Computed values

crystal; symmetry; functional; result; measured
tetragonal Cu3BiS4; I-42m, No. 121; r²SCAN; "vibrational entropy (50 K) 40.0 J/(mol K); vibrational entropy (100 K) 102.4 J/(mol K); vibrational entropy (200 K) 205.6 J/(mol K); vibrational entropy (298 K) 276.8 J/(mol K); vibrational entropy (600 K) 410.4 J/(mol K); vibrational entropy (1000 K) 511.2 J/(mol K)"; -
cubic BiAuBa2; Fm-3m, No. 225; r2SCAN+rVV10; "vibrational entropy (50 K) 67.2 J/(mol K); vibrational entropy (100 K) 126.4 J/(mol K); vibrational entropy (200 K) 192.8 J/(mol K); vibrational entropy (298 K) 232.4 J/(mol K); vibrational entropy (600 K) 301.6 J/(mol K); vibrational entropy (1000 K) 352.8 J/(mol K)"; -
hexagonal hafnium metal (Hf); P6/mmm, No. 191; r²SCAN; "vibrational entropy (50 K) 6.3 J/(mol K); vibrational entropy (100 K) 17.9 J/(mol K); vibrational entropy (200 K) 33.4 J/(mol K); vibrational entropy (298 K) 43.0 J/(mol K); vibrational entropy (600 K) 60.2 J/(mol K); vibrational entropy (1000 K) 72.9 J/(mol K)"; Hf (hexagonal, P63/mmc): standard entropy = 10.41 cal/(mol K) (298 K)
tetragonal PrTeCl; P4/nmm, No. 129; r2SCAN+rVV10; "vibrational entropy (50 K) 15.3 J/(mol K); vibrational entropy (100 K) 45.3 J/(mol K); vibrational entropy (200 K) 88.8 J/(mol K); vibrational entropy (298 K) 117.0 J/(mol K); vibrational entropy (600 K) 168.3 J/(mol K); vibrational entropy (1000 K) 206.4 J/(mol K)"; -
CdI2-type nickel(IV) oxide (NiO2); -; r2SCAN+U+rVV10; "vibrational entropy (100 K) 6.0 J/(mol K); vibrational entropy (200 K) 19.8 J/(mol K); vibrational entropy (298 K) 35.7 J/(mol K); vibrational entropy (600 K) 76.5 J/(mol K); vibrational entropy (1000 K) 111.9 J/(mol K)"; -
monoclinic BaMo2O12P2; P21/c, No. 14; r²SCAN; "vibrational entropy (50 K) 27 J/(mol K); vibrational entropy (100 K) 87 J/(mol K); vibrational entropy (200 K) 207 J/(mol K); vibrational entropy (298 K) 309 J/(mol K); vibrational entropy (600 K) 542 J/(mol K); vibrational entropy (1000 K) 740 J/(mol K)"; -
triclinic Ag2C2O5; P1, No. 1; r²SCAN; "vibrational entropy (50 K) 40.5 J/(mol K); vibrational entropy (100 K) 93.6 J/(mol K); vibrational entropy (200 K) 169.2 J/(mol K); vibrational entropy (298 K) 224.1 J/(mol K); vibrational entropy (600 K) 342.0 J/(mol K); vibrational entropy (1000 K) 442.8 J/(mol K)"; -
orthorhombic VBaCsS4; Pnma, No. 62; r2SCAN+rVV10; "vibrational entropy (50 K) 44.8 J/(mol K); vibrational entropy (100 K) 106.4 J/(mol K); vibrational entropy (200 K) 195.3 J/(mol K); vibrational entropy (298 K) 256.2 J/(mol K); vibrational entropy (600 K) 371.7 J/(mol K); vibrational entropy (1000 K) 459.2 J/(mol K)"; -
Cs3SbS3; P213; r2SCAN+rVV10; "vibrational entropy (50 K) 83.3 J/(mol K); vibrational entropy (100 K) 162.4 J/(mol K); vibrational entropy (200 K) 265.3 J/(mol K); vibrational entropy (298 K) 330.4 J/(mol K); vibrational entropy (600 K) 450.1 J/(mol K); vibrational entropy (1000 K) 538.3 J/(mol K)"; -
NiCuSb2; P-3m1; r²SCAN; "vibrational entropy (50 K) 17.6 J/(mol K); vibrational entropy (100 K) 56.0 J/(mol K); vibrational entropy (200 K) 114.0 J/(mol K); vibrational entropy (298 K) 151.6 J/(mol K); vibrational entropy (600 K) 220.0 J/(mol K); vibrational entropy (1000 K) 270.4 J/(mol K)"; -
rhombohedral WZnF6; R-3, No. 148; r2SCAN+U; "vibrational entropy (50 K) 23.2 J/(mol K); vibrational entropy (100 K) 68.8 J/(mol K); vibrational entropy (200 K) 152.0 J/(mol K); vibrational entropy (298 K) 216.0 J/(mol K); vibrational entropy (600 K) 344.0 J/(mol K); vibrational entropy (1000 K) 443.2 J/(mol K)"; -
Cd4SeS3; R3m; r2SCAN+rVV10; "vibrational entropy (50 K) 57.6 J/(mol K); vibrational entropy (100 K) 126.4 J/(mol K); vibrational entropy (200 K) 232.8 J/(mol K); vibrational entropy (298 K) 304.8 J/(mol K); vibrational entropy (600 K) 439.2 J/(mol K); vibrational entropy (1000 K) 540.0 J/(mol K)"; -